Simulation summary

With r2SCAN+D3(BJ), we obtain for C8H10P2 (P21/c) (at 2 GPa) a distance from hydrogen to the furthest atom in its first coordination sphere of 1.101 angstrom and a volume change of -14.95 %.